First-principles data

Formula  Symmetry  Case  Method  Remark  Result
Tl$_3$CuBr$_9$  Cc  -  r2SCAN+U+rVV10  -  electric field gradient V$_{zz}$ at Cu -10.3 ×10²¹ V/m²; EFG asymmetry (Cu) 0.43; magnitude of C$_Q$(Cu) 54.9 MHz; highest NQR transition frequency for Cu 28.3 MHz
HfAuZn  P$\bar{6}$m2  -  r²SCAN  -  DOS at E$_F$ 0.60 per eV per atom
diamond-cubic Ge  -  substitutional P adjacent to substitutional In  r²SCAN  -  lowest obtained energy ΔE$_{min}$ at 4.01 Å defect spacing and charge 0, measured from the closest-pair configuration 0.43 eV; lowest obtained energy ΔE$_{min}$ at 4.71 Å defect spacing and charge 0, measured from the closest-pair configuration 0.53 eV; lowest obtained energy ΔE$_{min}$ at 5.68 Å defect spacing and charge 0, measured from the closest-pair configuration 0.53 eV
SrPdIn$_2$  Cmcm  In_Pd + Pd_In antisite pair, charge: 0  r²SCAN  -  site-exchange energy for two neighboring atoms 1.24 eV
AgNbO(SeO$_3$)$_2$  Cmcm  -  r2SCAN+rVV10  -  nearest-neighbour bond length d(Se–O) 1.67 Å; nearest-neighbour bond length d(Nb–O) 1.93 Å; nearest-neighbour bond length d(Ag–O) 2.42 Å
HfS2 on PdSe2  -  -  HSE06 with r2SCAN's spin-orbit shift  -  theoretical energy gap of the bottom layer 2.25 eV; theoretical energy gap of the top layer 2.01 eV
CaMgGa3  I-4m2  -  GGA-PBEsol  -  lowest zone-centre optic mode frequency (negative when imaginary) 88.91 cm⁻¹
Ca$_3$Pt$_8$Ge  R3m  -  r²SCAN  -  theoretical energy gap including spin-orbit interaction 0.00 eV
MgZnSe2  Pmn21  -  r2SCAN+rVV10  -  electron effective mass along the a axis 0.17 m₀; c-axis electron effective mass 0.18 m₀; electron effective mass m$_e$* along the b direction 0.20 m₀
Ti2MnNiIr2Ga2  P-4m2  -  r²SCAN  -  electric field gradient V$_{zz}$ at Ga -2.54 ×10²¹ V/m²; EFG asymmetry (Ga) 0.94; magnitude of C$_Q$(Ga) 10.5 MHz; highest NQR transition frequency for Ga 5.97 MHz
Si$_{0.66}$Y$_{0.28}$Mg$_{0.06}$O$_{0.863}$N$_{0.625}$ glass  -  -  r2SCAN with HSE06's shift  a learned potential made the glass  theoretical Tauc optical gap 4.616 eV; refractive index n at λ = 633 nm 1.889
Pb$_2$SnS$_3$  Imm2  -  r2SCAN+rVV10  -  hole effective mass along a 0.12 m₀; b-axis hole effective mass 0.13 m₀; hole effective mass along c 0.14 m₀